Simulation summary

According to DFT (r2SCAN), AgAlSiS4 (I-4, no. 82) (remark: signs depend on the cell's orientation) has a piezoelectric constant e14 of -0.16 C m⁻², a piezoelectric constant e15 of -0.14 C m⁻², a piezoelectric constant e31 of 0.02 C m⁻² and a piezoelectric constant e36 of -0.20 C m⁻².
According to SevenNet-0 (machine-learned potential), sodium nickel thallium fluoride (NaNiTl2F6) (I4/mmm, no. 139) (remark: doubtful) has a Hill shear modulus of 14.89 GPa, a Young's modulus (Voigt–Reuss–Hill average) of 40.94 GPa, a ν_H of 0.375, a polycrystalline longitudinal elastic wave velocity v_l of 3.292 km s⁻¹, a polycrystalline shear wave velocity of 1.473 km s⁻¹ and a Θ_D (elastic) of 202.3 K.
According to DFT (r2SCAN), the Ba-Au-Ga compound Ba2Au5Ga2 (P4/mmm, no. 123) has an unscreened Drude plasma energy of 5.17 eV, an energy of the lowest-lying plasmon of 10.73 eV, a −Re(ε)/Im(ε) at a wavelength of 633 nm of 0.21, an opaque-surface solar absorptance α_sol of 38 %, a daylight transmittance of a 10 nm film of 39 % and a width of the photon-energy range with hyperbolic dispersion of 0.00 eV.
At the HSE06 + SOC level, free holes in zinc aluminum sulfide (Zn5Al2S8) (I-4m2, no. 119) shows a thermopower at 600 K for a doping level of 1e+18 cm⁻³ of 752 μV K⁻¹, a thermopower at 600 K for a doping level of 1e+19 cm⁻³ of 553 μV K⁻¹, a thermopower at 600 K for a doping level of 1e+20 cm⁻³ of 357 μV K⁻¹ and a thermopower at 600 K for a doping level of 1e+21 cm⁻³ of 171 μV K⁻¹.
According to WC, the Mg-Pt-Ga compound MgPtGa (P-6m2, no. 187) has an average DOS within approximately ±0.2 eV of the Fermi level of 0.305 states/eV per atom and a mean magnitude of the group velocity on the Fermi surface of 7.848 10⁵ m/s.
According to DFT (r2SCAN), TlAc3O6 (Cmc21) has a NN Tl–O separation of 2.11 angstrom and a NN Ac–O separation of 2.46 angstrom.
According to DFT (r2SCAN), (H3O)2KAlF6 (Pa-3) has a mean Bader charge on potassium atoms of 0.91 e, a mean Bader charge on aluminum atoms of 2.64 e, a mean Bader charge on oxygen atoms of -1.30 e, a mean Bader charge on hydrogen atoms of 0.70 e and a mean Bader charge on fluorine atoms of -0.85 e.
According to DFT (r2SCAN), the (112) face of D022 HfGa3 (I4/mmm, no. 139) (HfGa3-terminated, with HfGa3 beneath) has an out-of-plane displacement of outer hafnium atoms (positive away from the slab centre) of -0.14 angstrom.